Computed values

Calculations on CaAg₂ZrF₈ [I4̄, #82] with r2SCAN yield a Raman shift Δν̃ of the most intense peak of 534 cm⁻¹, a percent area of the most intense Raman band of 37, a Raman scattering efficiency of the most intense mode of 35 ×10⁻⁹ per cm per sr, a combined scattering efficiency of all Raman-active modes of 95 ×10⁻⁹ per cm per sr and a mean optical dielectric constant of 2.65.